Simulation summary

CsMgI3 in P63/mmc / r2SCAN+rVV10 / formation energy per atom: -1.48 eV per atom